Calculations on Sr5In2Ga (space group Pbam) with DFT (r2SCAN) yield a total magnetic moment of 0.00 μB/formula unit.